First-principles data

We ran DFT-PBEsol on rhombohedral La-Ni-Cu-Ga compound LaNiCuGa [R3m, no. 160] and found that its cell volume V (hexagonal axes) is 220.2 Å³ and its number of atoms in the cell is 12.

We ran DFT (LDA) on monoclinic magnesium sesquicarbide (Mg2C3) [C2/m, no. 12] and found that its cell volume V (10 atoms) is 104.7 Å³.